First-principles data

DFT (LDA) gives Rb2TeI6 [Fm-3m] a unit cell volume (36 atoms) of 1436 Å³.